Computed values

Within r2SCAN, TiNbMoMn [F-43m] is found to have a net spin moment of 0.00 μB/atom. Fe4Pt [R-3m] (double counting: fixed, bands: pbesol, kelvin: 600) was studied in PBEsol+DMFT at 600 K with a fixed double counting, paramagnetic, where its DMFT-calculated electronic gap of the paramagnet equals 0.0 eV, its max. long-lived local moment m$_{z}$ (DMFT, PM phase) equals 2.37 μ_B and its largest equal-time local moment along one axis in DMFT equals 2.66 μ_B.